{"compound": "rhombohedral CdSb₂Br₂", "space_group": "R3̄m, #166", "method": "r²SCAN+D4", "total magnetization per formula unit [μB]": 0.00}
{"compound": "HfP", "space_group": "Fm-3m", "method": "DFT-r2SCAN", "total magnetization per formula unit [μB]": 0.00}
{"compound": "cubic Zn₃Eu", "space_group": "Fm3̄m, #225", "method": "PW91", "remark": "another spin order may be lower", "total magnetization per formula unit [μB]": 6.80}
{"compound": "CaMnZn2", "space_group": "P4/nmm", "method": "DFT-PBEsol", "remark": "another spin order may be lower", "total magnetization per formula unit [μB]": 2.98}
{"compound": "2H-CuAlO2", "space_group": "P63/mmc", "method": "r²SCAN+U+rVV10", "total magnetization per formula unit [μB]": 0.00}
{"compound": "triclinic VP₂O₇", "space_group": "P1̄, #2", "method": "r²SCAN+U", "remark": "the magnetic order is undecided", "total magnetization per formula unit [μB]": 0.00}
{"compound": "monoclinic NiCu₂F₆", "space_group": "C2/c, #15", "method": "r²SCAN+U", "total magnetization per formula unit [μB]": 0.00}
{"compound": "trigonal SnMnTeO₆", "space_group": "P321, #150", "method": "DFT-HSE06", "remark": "the magnetic order is undecided", "total magnetization per formula unit [μB]": 0.00}
{"compound": "tetragonal ZnCu₂Zr₃", "space_group": "P4/mmm, #123", "method": "DFT-r2SCAN", "total magnetization per formula unit [μB]": 1.37}
{"compound": "cubic InIrMn₂", "space_group": "F4̄3m, #216", "method": "AM05", "remark": "not the ground state", "total magnetization per formula unit [μB]": 7.29}
{"compound": "tetragonal AlKS₂", "space_group": "I4̄2d, #122", "method": "DFT-PBE", "total magnetization per formula unit [μB]": 0.00}
{"compound": "tetragonal NiCo₂Ir₁₂", "space_group": "I4/m, #87", "method": "DFT-PBEsol", "remark": "another spin order may be lower", "total magnetization per formula unit [μB]": 3.33}
{"compound": "tetragonal ZnTl₂F₄", "space_group": "I4/mmm, #139", "method": "DFT-r2SCAN", "total magnetization per formula unit [μB]": 0.00}
{"compound": "Zr3AsTe3", "space_group": "P63/m", "method": "DFT-PBEsol", "total magnetization per formula unit [μB]": 0.00}
{"compound": "tetragonal CoLa₂O₄", "space_group": "I4/mmm, #139", "method": "DFT-r2SCAN", "total magnetization per formula unit [μB]": 0.00}
{"compound": "hexagonal CrLiRbO₄", "space_group": "P6₃, #173", "method": "DFT-r2SCAN", "total magnetization per formula unit [μB]": 0.00}